Calculated properties

Y8Ge3Te5 (space group R-3m) / r2SCAN+rVV10 / DOS at E_F with SOC: 0.26 per eV per atom
Ca6GaSn2 (space group P-62m, No. 189) / r²SCAN / DOS at E_F with SOC: 0.30 per eV per atom
BiTiZr (space group P4/nmm, No. 129) / r²SCAN / DOS at E_F with SOC: 0.66 per eV per atom
Ca3CuAu (space group C2/m) / r²SCAN / DOS at E_F with SOC: 0.66 per eV per atom